Computed values

orthorhombic perovskite bismuth indate in Pna2₁, (110) surface, top layer a half layer of Bi, then a half layer of O, a half layer of Bi and 2 O by r2SCAN meta-GGA → empty surface state depth below E_C 0.43 eV, mean in-plane tensile surface stress 1.2 N/m
Mg5ZnO6 in C2/m, (131) surface, ending in Mg5ZnO6 over Mg5ZnO6 by r2SCAN meta-GGA → empty surface state depth below E_C 0.76 eV, mean in-plane tensile surface stress 3.6 N/m